hybrid DFT (HSE06) gives tetragonal ordered Hf1.5Ti0.5Pd (space group P4mm) a lowest optical phonon at the zone centre (negative if imaginary) of 57.87 cm⁻¹.

DFT-PBEsol predicts that Ti2IrSi2 (space group Immm) has a lowest optical phonon at the zone centre (negative if imaginary) of 137.2 cm⁻¹, an electron-phonon coupling constant λ of 0.615 and an electrons' mean free path at 300 K of 2.721 nm.